crystal	space group	case	theory	result
AsSbSe3	Pnma	-	r²SCAN+rVV10	B0 25 GPa
La2Pt2Si	Immm	-	DFT-r2SCAN	Vzz at the La nucleus 10.3 ×10²¹ V/m²; La quadrupolar asymmetry parameter ηQ 0.88; unsigned quadrupole coupling constant (QCC) of La 51.5 MHz; highest ν_NQR(La) 10.1 MHz; Vzz at the Si nucleus -2.10 ×10²¹ V/m²; Si quadrupolar asymmetry parameter ηQ 0.07
SrAgBiSe3	P21/m	Sb substituting for Bi, 1 in 4	PET-OMat-S (machine-learned potential)	energy of substitution 0.4 eV
CrHgIrO6	C2	-	DFT-r2SCAN	E_f -1.1 eV atom⁻¹
AlCo7	Fm-3m	-	DFT-r2SCAN	lowest ω_opt(Γ) (< 0 if imaginary) 136.3 cm-1
ZnSb2O4	P42/mbc	holes	r²SCAN + SOC	S (300 K, doping 1e+18 cm⁻³) 698 μV/K; S (300 K, doping 1e+19 cm⁻³) 500 μV/K; S (300 K, doping 1e+20 cm⁻³) 304 μV/K; S (300 K, doping 1e+21 cm⁻³) 134 μV/K
SrBi2O6	P-31m	+3% uniaxial strain along [11-20]	MS1	E_onset (α = 10 μm⁻¹) 2.492 eV; reflectance at 589 nm 18.60 %; index of refraction n for 589 nm light 2.498; k (589 nm) 0.198; index of refraction n for 193 nm light 2.091; k (193 nm) 0.663
AgCuS	Cmcm	silver vacancy, under the most favorable growth conditions for the defect	r²SCAN with HSE06 band edges	E_f(q = 0, EF = E_VBM) 0.40 eV; E_f(q = -1, EF = E_VBM) 0.45 eV
alpha-ThSi2-type LaGe2	I41/amd	+0.5% uniaxial strain along [001]	MS2	DOS within ~0.2 eV of EF 0.363 states/eV per atom
HgMgTe (Hg fraction 0.0625)–InSb heterointerface, pseudomorphic on InSb(110)	-	-	HSE06 + SOC	barrier height for holes going from Hg0.0625Mg0.9375Te to InSb -1.352 eV; calculated band gap Eg of Hg0.0625Mg0.9375Te 2.652 eV; calculated band gap Eg of InSb 0.077 eV
stannite Ag2CdS4Sn	-	-	DFT-HSE06	calculated energy band gap 1.3 eV
Ga3Hf2Zr	Cmmm	-	DFT-PBEsol	lowest ω_opt(Γ) (< 0 if imaginary) 111.2 cm-1